Simulation summary

| Compound | Symmetry | System | Theory | Remark | Result |
|---|---|---|---|---|---|
| ZnPd2Hf | Fm-3m, cubic | - | r2SCAN meta-GGA | - | colour parameter L* 64; CIE a* 13; b* -1; C* (CIELAB color) 13 |
| ScSb3Te6 | R-3m, rhombohedral | point defect Sc_i | r²SCAN+rVV10 with HSE06 band edges | further charges may be stable | (0/+1) donor level above the valence band 0.98 eV; (0/+1) donor level below the conduction band 0.00 eV |